Computed values

ML h-BN on a Zr (0001) electrode by r2SCAN+rVV10 → unrelaxed work of separation W$_{sep}$ 1.440 J/m^2, interlayer spacing at the contact 2.357 angstrom, WF of the contact 4.318 eV, vacuum level shift on adding the 2D layer -1.201 eV